Simulation summary

| Formula | Space group | Case | Theory | Unpaired-spin count for q = +1 | Unpaired-spin count for q = 0 | Unpaired-spin count for q = -1 |
|---|---|---|---|---|---|---|
| BPS<sub>4</sub> (boron thiophosphate) | I222, No. 23 | Ge<sub>B</sub> | r2SCAN+rVV10 with HSE06 band edges | 0.00 | 1 | 0.00 |